Calculated properties

compound; space group; theory; remark; result
alpha-MnTe; No. 194; PBE; not the ground state; cell volume V (Z = 2) 91.74 Å³
α-WB; I41/amd; PBEsol; -; "volume of the conventional unit cell (16 atoms) 164.2 Å³; volume per atom 10.26 Å³"